Calculated properties

alpha-calcium pentafluoroaluminate (space group C2/c, #15), antisite Al on the Ca sublattice (Al_Ca) by HSE06 => transition level ε(1+/1−) measured from the VBM 7.95 eV, transition level ε(1+/1−) measured down from the CBM 1.68 eV